Calculated properties

| compound | space group | functional | result |
|---|---|---|---|
| WFe4Ru | F-43m | r²SCAN | states at the Fermi level per eV per atom of its element (W 5d) 1.07; states at the Fermi level per eV per atom of its element (Fe 3d) 0.88; states at the Fermi level per eV per atom of its element (Ru 4d) 1.21 |
| V6W2Al | C2/m | r²SCAN | states at the Fermi level per eV per atom of its element (V 3d) 1.06; states at the Fermi level per eV per atom of its element (W 5d) 0.54; states at the Fermi level per eV per atom of its element (Al 3p) 0.39 |